Simulation summary

CrP2F (space group Cmcm, No. 63) / DFT-r2SCAN / D_calc 3.49 g/cm^3